trigonal Al4 Ga4 S4 Se3 Te1 (P3m1, #156) by PET-OMat-S+D3(BJ) (machine-learned potential) => volume of the conventional unit cell 376.0 Å³, number of formula units Z 1